First-principles data

With PBEsol, we obtain for TiTaMo2 [P4mm] a phonon-limited resistivity at 300 K of 15.1 μΩ cm.